* MgGeTe2 (#166): HSE06+D3 cell volume (hexagonal axes, 12 atoms) 301.7 Å³
* CdCaO2 (#123): GGA-PBE cell volume 55.22 Å³, number of atoms in the cell 4
* Cs2Si2S5 (C2/c): HSEsol cell volume (Z = 8) 2251 Å³
* Be2K2GeSe (#44): r2SCAN+rVV10 cell volume (Z = 2) 277.3 Å³
* Al5Ni2PtCo2 (#107): r2SCAN meta-GGA cell volume (Z = 4) 488.8 Å³
* Al2InAs3 (#119): GFN1-xTB (tight binding) (remark: doubtful: it relaxed to a cell whose proportions differ from the given one's by over 8%) cell volume 275.9 Å³, number of atoms in the cell 12
* ScHo3Li4Te8 (#166): r2SCAN+rVV10 cell volume (hexagonal axes, 48 atoms) 1317 Å³
* Co5MnAs (#123): GGA-PBEsol (remark: doubtful) cell volume (7 atoms) 78.47 Å³
* LaSbFe2O6 (#146): PET-OMat-S (machine-learned potential) cell volume (hexagonal axes) 382.4 Å³, number of atoms in the cell 30
* double perovskite FeMn2SbO6: r2SCAN meta-GGA cell volume (20 atoms) 214.8 Å³
* Si20C3 (#223): r2SCAN meta-GGA cell volume 879.1 Å³, number of formula units Z 2
* BiMgLi (#186): DFT-LDA cell volume 146.1 Å³, number of atoms in the cell 6, volume per atom 24.35 Å³